Calculations on Ba₃Mg₂Au₄In₂ [P-3m1, #164] with r²SCAN yield a Ba 5d PDOS at E_F (states/eV/Ba atom) of 0.70, an Au 5d PDOS at E_F (states/eV/Au atom) of 0.070, an In 5s PDOS at E_F (states/eV/In atom) of 0.042 and an In 5p PDOS at E_F (states/eV/In atom) of 1.31.

Calculations on Zr₄CuAs [P4/mcc, #124] with r²SCAN yield a Zr 4d PDOS at E_F (states/eV/Zr atom) of 0.89, a Cu 3d PDOS at E_F (states/eV/Cu atom) of 0.15, an As 4s PDOS at E_F (states/eV/As atom) of 0.018 and an As 4p PDOS at E_F (states/eV/As atom) of 0.10.

With r²SCAN, we obtain for V₃Mo₂Cr₂ [C2/m, #12] a V 3d PDOS at E_F (states/eV/V atom) of 0.95, a Mo 4d PDOS at E_F (states/eV/Mo atom) of 0.39 and a Cr 3d PDOS at E_F (states/eV/Cr atom) of 0.49.

Calculations on Mg₅Pt [P-62m, #189] with r²SCAN yield a Pt 5d PDOS at E_F (states/eV/Pt atom) of 0.16.

With r²SCAN, we obtain for Ba₂ZnAl₅ [Cmcm, #63] a Ba 5d PDOS at E_F (states/eV/Ba atom) of 0.65, a Zn 3d PDOS at E_F (states/eV/Zn atom) of 0.008 and an Al 3p PDOS at E_F (states/eV/Al atom) of 0.28.

With r²SCAN, we obtain for In₅Ga₄Sn₂ [C2/m, #12] an In 5s PDOS at E_F (states/eV/In atom) of 0.12, an In 5p PDOS at E_F (states/eV/In atom) of 0.29, a Ga 4s PDOS at E_F (states/eV/Ga atom) of 0.094, a Ga 4p PDOS at E_F (states/eV/Ga atom) of 0.24, a Sn 5s PDOS at E_F (states/eV/Sn atom) of 0.078 and a Sn 5p PDOS at E_F (states/eV/Sn atom) of 0.37.

Calculations on Sc₄HfRh₅ [P4/mmm, #123] with r²SCAN yield a Sc 3d PDOS at E_F (states/eV/Sc atom) of 0.35, a Hf 5d PDOS at E_F (states/eV/Hf atom) of 0.53 and a Rh 4d PDOS at E_F (states/eV/Rh atom) of 0.42.

With r²SCAN, we obtain for ScWB₄ [Immm, #71] a Sc 3d PDOS at E_F (states/eV/Sc atom) of 0.23, a W 5d PDOS at E_F (states/eV/W atom) of 0.95 and a B 2p PDOS at E_F (states/eV/B atom) of 0.10.